DFT results

## Pb$_2$PtO$_4$ (lead platinum oxide) (Pbam)
r2SCAN results
shear modulus: 18 GPa
Young's modulus: 48 GPa

## Ge$_6$SiC (P3m1)
HSE06 results
calculated band gap: 0.00 eV